Calculated properties

Formula  Space group  Theory  Result
GaSeTe2Y4  P2/m  r²SCAN+rVV10  cell volume V 215.8 Å³; number of atoms in the cell 8
Rb2ZrF6 (rubidium hexafluorozirconate)  P-3m1  LDA  cell volume V (9 atoms) 140.8 Å³; volume per atom 15.65 Å³
AcCsSe2  P6_3/mmc  LDA  cell volume V (Z = 2) 287.8 Å³
CSc3  Immm  PET-OMAD-S (machine-learned potential)  cell volume V (8 atoms) 151.9 Å³; volume per atom 18.99 Å³